- GdRuC2 (Cmcm): DFT-r2SCAN unit cell volume (Z = 4) 210.9 Å³, volume per atom 13.18 Å³
- NaInSe2 (R-3m): DFT-r2SCAN cell volume V (hexagonal axes) 289.3 Å³, number of atoms in the cell 12
- Co2PtNi6 (C2/m): EAM (force field) volume of the unit cell (18 atoms) 201.3 Å³
- Pt3Ag2Cu (P-3m1): HISS unit cell volume 91.17 Å³, number of formula units Z 1